Simulation summary

Q: What does r2SCAN+rVV10 give for La2O2Cl (space group P-3m1)?
A: The conventional cell volume (Z = 1) is 102.8 Å³.

Q: What does r²SCAN give for rubidium magnesium chloride (Rb2MgCl4) (space group I4/mmm, tetragonal)?
A: The unit cell volume is 404.6 Å³ and the number of formula units Z is 2.

Q: What does r²SCAN give for La4Lu2O9 (space group P3m1)?
A: The unit cell volume is 228.0 Å³ and the number of formula units Z is 1.

Task: estimate the BLYP result for antimony trifluoride (space group Ama2, orthorhombic).
Answer: conventional cell volume (Z = 4) 312.2 Å³ and volume per atom 19.51 Å³

Q: What does r2SCAN0 give for AlB2-type TiB2 (space group P6/mmm)?
A: The cell volume is 25.08 Å³, the number of formula units Z is 1 and the volume per atom is 8.360 Å³.

Q: What does r²SCAN give for strontium titanium oxide (SrTi2O5) (space group C2, monoclinic)?
A: The cell volume (Z = 6) is 586.6 Å³.

Task: estimate the mBEEF result for Ca4MgTeS4 (space group Immm, orthorhombic).
Answer: unit-cell volume 484.9 Å³ and number of atoms in the cell 20

Task: estimate the PBEsol result for BeCu2GeS4 (space group I-42m, tetragonal).
Answer: cell volume (Z = 2) 269.5 Å³